Calculations on Zn2SnGeAs4 (I-4, no. 82) with r2SCAN yield an electronic part of the relative permittivity (ε_el) of 13.7, an ionic dielectric constant ε_ion of 1.93, a real part of the refractive index of 3.70, a n_max − n_min of 0.034, a below-bandgap Fresnel reflectance of 0.330 and an electronic contribution to the polarizability of 36.9 Å³ per formula unit.
Calculations on the vacancy–vacancy complex (V_{Si}–V_{O}) in sinoite (Si2N2O) with PBE0 (remark: v_O–v_Si(-3) may not be converged) yield a triple acceptor level (3-/2-) above E_v of 4.59 eV.
With HSE06, we obtain for C13H14Cl2N2Zn (P21/m) a calculated E_g^dir of 4.90 eV and a calculated fundamental gap including spin–orbit effects of 4.81 eV.
Calculations on a Ca5Sb3/CdS(10-10) Schottky contact with r2SCAN yield an interfacial energy σ of -0.99 J m⁻².
Calculations on BaSrTi2O6(100) [perovskite (110)] on top of Rb2S(110) with r²SCAN+rVV10 yield a work of separation of 0.58 J m⁻², a smallest cross-interface atomic separation of 2.72 Å and an interface dipole Δ of 1.93 eV.
With r²SCAN+rVV10, we obtain for R-3m Bi2Te3(0001) on R-3 NiTiO3(0001) a work of separation of 0.45 J m⁻², a smallest cross-interface atomic separation of 2.98 Å and an interface dipole Δ of -0.40 eV.
With r2SCAN, we obtain for intermetallic SrMg2Ir (Cmcm, no. 63) (remark: metallic, and in good metals electrons carry most of the heat) a Pugh ratio (K/G) of 1.68, a longitudinal sound velocity v_L of 3.86 km s⁻¹, a transverse speed of sound of 2.22 km s⁻¹, a Debye sound velocity v_D of 2.47 km s⁻¹, a Debye temperature of 254 K and a minimum lattice contribution to the thermal conductivity of 0.55 W m⁻¹ K⁻¹.
With G0W0 from r²SCAN+U with spin-orbit coupling, we obtain for iron molybdenum oxide (FeMoO4) (P2/c, no. 13) (start: r²SCAN+U) a spin splitting of the conduction band edge (G0W0 on r2SCAN+U with SOC) of 0.00 eV.
Calculations on Cu3Au(111) deposited on diamond-type C(111) with r²SCAN+rVV10 with HSE06 band edges yield an n-type Schottky barrier height of 3.73 eV.
With r2SCAN, we obtain for Na6O(AsO4)Cl (F-43m, no. 216) an average electron effective mass of 0.45 m_e.
With r²SCAN with spin–orbit coupling, we obtain for potassium copper zirconium selenide (KCuZrSe3) (Cmcm, no. 63) (remark: The undoped crystal's own electrons and holes change the coefficient by 10 μV/K or more up to 10¹⁹ per cm³ at 600 K and up to 10¹⁹ at 900 K, and the second set's often at heavier doping and lower temperature too. Those values hang on the gap, and on giving electrons and holes the same relaxation time. r2SCAN usually makes a gap too narrow. HSE06 gives these bands a gap of 0.96 eV) a σ_aa/τ at zero doping and T = 300 K of 0.00081 ×10¹⁸ per Ω m s, a σ_aa/τ at zero doping and T = 600 K of 0.25 ×10¹⁸ per Ω m s, a σ_aa/τ at zero doping and T = 900 K of 2.0 ×10¹⁸ per Ω m s, an intrinsic electrical conductivity in the b direction divided by the relaxation time at 300 K of 2.7e-05 ×10¹⁸ per Ω m s, an intrinsic electrical conductivity in the b direction divided by the relaxation time at 600 K of 0.0043 ×10¹⁸ per Ω m s and an intrinsic electrical conductivity in the b direction divided by the relaxation time at 900 K of 0.024 ×10¹⁸ per Ω m s.
With r²SCAN+DMFT at 600 K with a fixed double counting, we obtain for iron niobium telluride (FeNb4Te4) (Ibam, no. 72) (double counting: fixed, bands: r2scan, kelvin: 600) a proportion of states on the magnetic ions at the poorer edge of the DMFT band gap, defined as 0 if the gap is absent or set by a broad band of 0.00 %.
Calculations on S substituting for C in 2H-SiC (P63mc) (1 in 18) with r2SCAN yield an optical constant n at 589 nm of 1.818 and an extinction coefficient at 193 nm of 1.666.
Calculations on Y3GeTe2 (C2/m, no. 12) with r²SCAN+rVV10 yield a calculated band gap of 0.0 eV.
With r2SCAN, we obtain for CsScS2 (P63/mmc) a wavenumber of the lowest-lying optical phonon at the Brillouin zone centre (negative if imaginary) of 48.87 cm⁻¹.
With r2SCAN, we obtain for yttrium scandium oxide (YSc4O) (Cmcm, no. 63) a G of 42.6 GPa, a Young modulus of 106 GPa, a Poisson's coefficient ν of 0.24, a calculated density of 3.75 g/cm³, a bulk modulus of 65.2 GPa and an A^U of 0.76.
Calculations on yttrium magnesium copper germanide (Y3Mg3CuGe2) (P-62m, no. 189) with r2SCAN yield a free-carrier plasma energy without interband screening of 1.51 eV, a minimum Drude plasma frequency over polarization directions of 1.07 eV, a lowest plasmon frequency of 14.18 eV, a solar-weighted absorptance of an optically thick sample of 46 %, a visible light transmittance of a 10 nm film of 19 % and a spectral extent of optical hyperbolicity of 0.29 eV.
Calculations on yttrium chromium oxide (YCrO3) (R-3c, no. 167) (cell parameters taken from LaCrO3) with PET-OMat-S (machine-learned potential) yield a wavenumber of the lowest-lying optical phonon at the Brillouin zone centre (negative if imaginary) of -137.5 cm⁻¹.
Calculations on the Si vacancy (V_{Si}) in K6Si2O7 (P2_1/c, no. 14) with r²SCAN with HSE06 band edges yield a ZPL for capture of a valence-band hole (initial charge state -1) of 3.01 eV and a classical barrier for nonradiative hole capture in charge state -1 of 0.03 eV.
Calculations on intermetallic LaCuAl2Ga (I4mm, no. 107) (-1.5% isotropic strain within the (001) plane) with PBEsol+D3(BJ) yield a calculated band gap of 0.0 eV.
Calculations on zirconium palladium antimonide (Zr3Pd4Sb4) (I-42m, no. 121) with r2SCAN yield a C11 of 160 GPa, a C12 of 87.8 GPa, a C13 of 85.9 GPa, a C33 of 160 GPa, a C44 of 51.2 GPa and a C66 of 57.2 GPa.
Calculations on MgAuBi (P63/mmc) with PBEsol yield a formation energy per atom of -0.1 eV/atom.
Calculations on SrCa2Zn2Ga2 (R-3m) with r2SCAN yield a (ρλ)_max (worst transport axis) of 45.9 ×10⁻¹⁶ Ω m².
With r2SCAN, we obtain for silver magnesium fluoride (Ag6MgF12) (R-3, no. 148) a magnetic moment per atom of 0.2 μB/atom.